compound & symmetry & case & functional & remark & result \\
\hline
B in place of Si at the interface of TiSi(101) on Si(001) & - & 1.69×10¹⁴ per cm² & HSE & a lone dopant may differ; an idealized interface; the same calculation in r2SCAN failed its lab check & segregation energy (from the interior of Si) -0.85 eV; segregation energy (from the interior of TiSi) -0.42 eV; partition energy (inside TiSi less inside Si) -0.43 eV; shift of the electron barrier (doped less clean) 0.02 eV \\
W$_2$O$_2$(PO$_4$)(P$_2$O$_7$) & P-1, no. 2 & - & r2SCAN+U & - & other spins edge below the valence band top 1.97 eV; other spins edge above the conduction band bottom 0.01 eV \\
FrK2F3 & P-3m1 & -1.2% uniaxial strain along [0001] & HSE & without LO-TO splitting & highest zone-center phonon 264 cm-1 \\
Ba2Pd9Hg & P-6m2 & - & BEEF-vdW & - & magnetic moment 0.00 μB/atom \\
Ba$_3$Si$_4$P$_6$ & P2$_1$/m, no. 11 & temp. 300 K & r²SCAN & - & median free path (heat carriers) 9.8 nm; median speed (heat carriers) 2.3 km/s; median lifetime (heat carriers) 4.8 ps \\
layered perovskite calcium pyroniobate & P2$_1$, no. 4 & - & r²SCAN & without LO-TO splitting & highest zone-center phonon 874 cm-1 \\
Mg4Au3Ge & P4/mmm & - & r²SCAN & - & interband ε2 (0.5 eV) 82; interband ε2 (0.75 eV) 64; interband ε2 (1 eV) 33; interband ε2 (1.25 eV) 29; interband ε2 (1.5 eV) 21; interband ε2 (2 eV) 9.1 \\
HgZnS2 & P-4m2 & - & r2SCAN + SOC & The undoped crystal's own electrons and holes change the coefficient by 10 μV/K or more up to 10¹⁸ per cm³ at 900 K, and the second set's often at heavier doping and lower temperature too. Those values hang on the gap, and on giving electrons and holes the same relaxation time. r2SCAN usually makes a gap too narrow. HSE06 gives these bands a gap of 1.54 eV & undoped Seebeck coefficient (a, 600 K) -526 μV/K; undoped Seebeck coefficient (a, 900 K) -345 μV/K; undoped Seebeck coefficient (c, 600 K) -508 μV/K; undoped Seebeck coefficient (c, 900 K) -330 μV/K \\
TlCrP2O7 & P21/c & at 300 K & r2SCAN+U & - & frequency below which heat is carried (50%) 92 cm-1; frequency below which heat is carried (90%) 334 cm-1 \\
LiVSe$_2$ & R3m, no. 160 & vanadium-site magnesium (Mg$_\text{V}$), 1 of 7 replaced & HSE & - & calculated widest gap near the Fermi level 0.790 eV; calculated gap between filled and empty levels 0.000 eV; net spin moment of the cell 11 μB; largest spin moment on one atom 1.978 μB \\
Bi$_2$SiSe$_5$ & P-1, no. 2 & - & r2SCAN+rVV10 & - & magnetic moment 0.00 μB/atom \\
Na3Ba2USe6 & C2/m & - & r2SCAN+rVV10 & - & electrons per atom (filled shells, Ba 5p) 6.0; band centre from the valence band top (filled shells, Ba 5p) -12.00 eV; electrons per atom (filled shells, U 6d) 2.6; electrons per atom (filled shells, U 5f) 2.8; band centre from the valence band top (filled shells, U 5f) -0.51 eV; electrons per atom (filled shells, Se 4p) 4.9 \\
HfCu2 & I4/mmm & (001) surface & r²SCAN & - & work function 4.79 eV \\
La$_2$CoPtO$_6$ & R-3, no. 148 & - & r2SCAN+U shifted to the HSE06 gap & - & refractive index at 589 nm (across c) 2.48; refractive index at 589 nm (along c) 2.40 \\
tin(IV) sulfite & P2$_1$/c, no. 14 & holes & r2SCAN + SOC & - & Seebeck coefficient at 900 K (doping 1e+18 per cm³) 746 μV/K; Seebeck coefficient at 900 K (doping 1e+19 per cm³) 548 μV/K; Seebeck coefficient at 900 K (doping 1e+20 per cm³) 350 μV/K; Seebeck coefficient at 900 K (doping 1e+21 per cm³) 161 μV/K \\
C10H22N2O4Zn & C2/c & - & HSE & - & calculated band gap 6.72 eV \\
(100) samarium nickelate surface & Pnma, no. 62 & outermost layer 2 O, subsurface Sm & r²SCAN & - & outer atoms move out from slab middle (O) -0.18 Å \\
CoPtSi4 & P4/mmm & - & PET-OMAD-S (machine-learned potential) & doubtful: the cell and its end members may not have kept one structure & energy of mixing from CoSi2 and PtSi2 in the Fm-3m structure -21.53 meV/atom \\
Hg$_x$Zn$_{1-x}$Se (x = 0.4375)/ZnSe$_{1-x}$Te$_x$ (x = 0.5), coherently strained to (110)-oriented ZnSe$_{0.5}$Te$_{0.5}$ & - & - & HSE06 + SOC & - & electron barrier from the first layer into the second 1.187 eV; hole barrier from the first layer into the second -0.238 eV; calculated first layer's gap 0.995 eV; calculated second layer's gap 1.944 eV \\
Ta$_2$SiP$_3$ & P-4m2, no. 115 & - & GGA-PBEsol & - & bulk modulus 185 GPa \\
ordered Cd$_{0.25}$Zn$_{0.75}$Te & P-43m, no. 215 & vacant zinc site (VZn), growth conditions most conducive to defect formation & r2SCAN+rVV10 with HSE06 band edges & further charges may be stable & formation energy with Fermi level at valence band top (charge +2) 2.21 eV; formation energy with Fermi level at valence band top (charge -1) 1.98 eV; formation energy with Fermi level at valence band top (charge -2) 2.57 eV \\
MnPtGeO6 & P-31c & - & r2SCAN+U & - & mean phonon frequency 418 cm-1; Debye temperature of the mean phonon frequency 802 K; widest phonon gap 39 cm-1; zero point energy 77.8 meV/atom; isochoric specific heat at 298 K 0.379 J/(g K) \\
Mg2RhH4 & Immm & (011) surface & r²SCAN & - & surface energy 0.33 J/m2 \\
La2IrSn3 & Cm & - & r²SCAN & - & mean Bader basin volume (La) 23.9 Å³; mean Bader basin volume (Ir) 28.0 Å³; mean Bader basin volume (Sn) 27.8 Å³ \\